Bi2MgO4 (C2/m, #12) was studied in Meep, on r²SCAN with the gap of HSE06, where its efficiency η of a metalens zone (λ = 633 nm) equals 43 %.